DFT results

Q: What does DFT (r2SCAN) give for Pd2In with 2 of 16 Pd atoms replaced by Co and 4 of 8 In atoms by Sb (remark: it fails the test of stability)?
A: The relative formation volume ΔVf/V_elements is -13.47 %, the formation energy (E_form) is -0.4067 eV/atom and the energy with respect to the most stable combination of other phases is 0.0688 eV/atom.

Task: estimate the DFT (r2SCAN) result for Au5Sn with 8 of 20 Au atoms replaced by Pd and 2 of 4 Sn atoms by In.
Answer: relative formation volume ΔVf/V_elements -6.23 %, formation energy (E_form) -0.253 eV/atom and energy with respect to the most stable combination of other phases 0.036 eV/atom

Q: What does DFT (r2SCAN) give for Ga-doped Ni3Al4 (Ga on 10/32 Al sites)?
A: The relative formation volume ΔVf/V_elements is -8.86 %, the formation energy (E_form) is -0.586 eV/atom and the energy with respect to the most stable combination of other phases is 0.0040 eV/atom.

Task: estimate the DFT (r2SCAN) result for PdSn3 with 4 of 8 Pd atoms replaced by Ag and 12 of 24 Sn atoms by Zn (remark: it fails the test of stability).
Answer: relative formation volume ΔVf/V_elements 6.69 %, formation energy (E_form) -0.0926 eV/atom and energy with respect to the most stable combination of other phases 0.077 eV/atom